Calculated properties

a-Ni<sub>5</sub>Ta<sub>2</sub>B<sub>3</sub> by DFT (r2SCAN) (remark: a learned potential made the glass; this method failed its lab check) -> total thermal conductivity at 300 K 4.43 W/(m K), electronic thermal conductivity at 300 K 3.86 W/(m K), vibrational thermal conductivity at 300 K 0.57 W/(m K)
AsPdY (Pnma, No. 62) by DFT (r2SCAN) -> rms displacement at 298 K (As, a) 0.078 Å, rms displacement at 298 K (As, b) 0.072 Å, rms displacement at 298 K (As, c) 0.078 Å
Al<sub>3</sub>AsInP<sub>3</sub> (Amm2, No. 38), at 2 GPa by DFT (r2SCAN) -> volume 21.8 Å³ per atom
F<sub>7</sub>KSc<sub>2</sub> (Cmmm, No. 65), F vacancy (VF), site 8q at 0.19 0.14 0.5 by r²SCAN with HSE06 band edges (remark: further charges may be stable) -> transition level above valence band (+1/0) 7.23 eV, transition level below conduction band (+1/0) 1.11 eV, transition level above valence band (0/-1) 8.14 eV, transition level below conduction band (0/-1) 0.21 eV
Ir<sub>3</sub>Pt<sub>2</sub>V<sub>3</sub> (Immm, No. 71) by DFT (r2SCAN) -> mean Bader basin volume (V) 9.1 Å³, mean Bader basin volume (Ir) 17.3 Å³, mean Bader basin volume (Pt) 16.3 Å³
zircon terbium vanadate, at 600 K by DFT (r2SCAN) -> lattice thermal conductivity (a) 3.9 W/(m K), lattice thermal conductivity (b) 3.9 W/(m K), lattice thermal conductivity (c) 5.0 W/(m K)
HfK<sub>3</sub>La<sub>3</sub>S<sub>8</sub> (R-3m, No. 166) by r²SCAN+rVV10 -> distance to the next valence band 0.00 eV
CoInIrS<sub>4</sub> (I-42d, No. 122) by r²SCAN+rVV10 -> density 6.23 g/cm³, energy above competing phases 11 meV/atom, cohesive energy 4.53 eV/atom
PtRu<sub>2</sub>Sc<sub>4</sub>Sn (R-3m, No. 166) by DFT (r2SCAN) -> calculated band gap 0.00 eV
Cd<sub>2</sub>Cl<sub>6</sub>Mg (C2/m, No. 12), on the lattice of MgZn2Cl6 by vdW-DF2 -> mean electron mass 0.39 electron masses
La<sub>4</sub>Ni<sub>2</sub>Pd<sub>5</sub> (P2/m, No. 10) by DFT (r2SCAN) -> interband ε2 (3 eV) 14, interband ε2 (5 eV) 8.0
AgF<sub>6</sub>LiPd<sub>2</sub> (R3, No. 146) by DFT (r2SCAN) -> energy above hull 41 meV/atom, cohesive energy 3.47 eV/atom, density 5.55 g/cm³
C<sub>7</sub>H<sub>4</sub>FeN<sub>2</sub>O<sub>6</sub> (Pna2<sub>1</sub>, No. 33) by r²SCAN+rVV10 -> mean electron mass 23.00 electron masses
Cl<sub>6</sub>HfNaRb (P-31c, No. 163) by r²SCAN+rVV10 -> electrons per atom (filled shells, Rb 4p) 6.0, band centre from the valence band top (filled shells, Rb 4p) -8.09 eV, electrons per atom (filled shells, Hf 5d) 2.4, electrons per atom (filled shells, Cl 3p) 5.5, band centre from the valence band top (filled shells, Cl 3p) -1.07 eV
Ag<sub>6</sub>Mg<sub>5</sub>Pb (Immm, No. 71) by DFT (r2SCAN) -> density 7.150 g/cm³, mean distance to the nearest neighbour 2.827 Å, lattice constant a 4.684 Å, lattice constant b 6.869 Å, lattice constant c 14.09 Å, mean distance from the Pb site to its 14 nearest neighbours 3.166 Å
WTeSe/HfSe<sub>2</sub> van der Waals heterostructure by r²SCAN+rVV10 with HSE06 band edges -> electron barrier from the lower sheet into the upper 0.815 eV